With r2SCAN, we obtain for tetragonal YZr2InN (P4/mmm) a quadrupole coupling size (N) of 0.600 MHz and a highest NQR line (N) of 0.450 MHz.

With r2SCAN+rVV10, we obtain for triclinic C14H16CuF6N8O6S2 (P-1) a field gradient Vzz (Cu) of -9.62 ×10²¹ V/m², a field gradient's asymmetry (Cu) of 0.06, a quadrupole coupling size (Cu) of 51.2 MHz, a highest NQR line (Cu) of 25.6 MHz, a field gradient Vzz (S) of 2.12 ×10²¹ V/m² and a field gradient's asymmetry (S) of 0.30.

With r2SCAN, we obtain for rhombohedral Ti5Al2C3 (R-3m) a mean linear thermal expansion at 300 K of 6.6 ppm/K, a mean linear thermal expansion from 300 to 1000 K of 7.8 ppm/K, a fully quasi harmonic thermal expansion at 300 K of 6.7 ppm/K, a mean Gruneisen parameter at 300 K of 1.27, a thermal pressure at 300 K of 3.0 MPa/K and a zero point swelling of 0.63 % of volume.

With r2SCAN, we obtain for HfNiSi (F-43m) an energy of formation of -0.9 eV per atom.